With r²SCAN, we obtain for Mg5Cu4 in C2/m a mean Bader basin volume (Mg) of 6.6 Å³ and a mean Bader basin volume (Cu) of 27.8 Å³.
With r²SCAN, we obtain for Ti2NbPd in P4/mmm a shear modulus of 53 GPa and a Young's modulus of 141 GPa.
Calculations on MoRh2Pt in Amm2 with r²SCAN yield a resistivity times mean free path along worst axis of 14.5 ×10⁻¹⁶ Ω m².
Calculations on MnTiV4O12 in C2 with HSE yield a computed least direct gap of 2.47 eV.